Calculated properties

crystal  space group  functional  energy of formation [eV per atom]
TiNbN<sub>2</sub>  P-6m2  PET-OMAD-S (machine-learned potential)  -1.52
Y<sub>2</sub>Mo<sub>2</sub>Co<sub>15</sub>  R-3m  DFT (r2SCAN)  -0.02
Y<sub>3</sub>Hg<sub>5</sub>  P-62m  r2SCAN+rVV10  -0.51
NiCoMnF<sub>6</sub>  P312  r2SCAN+U  -2.50
RbZr<sub>3</sub>C<sub>2</sub>O<sub>2</sub>  R-3m  DFT (PBEsol)  -1.78
CaPO3F  P-3m1  DFT (r2SCAN)  -3.06
ThRhIn<sub>5</sub>  P4/mmm  DFT (r2SCAN)  -0.50
cubic antiperovskite La<sub>3</sub>AlN  -  DFT (r2SCAN)  -0.89